DFT results

MgZnTe₂ in P4̄m2 (light: 520, lifetime: 1, gap: HSE06, bands: semilocal) was studied in AMSET (on r2SCAN's bands), where its electron mobility μ_n in the solar cell equals 308.0 cm2/V·s and its hole mobility in the cell equals 35.9 cm2/V·s.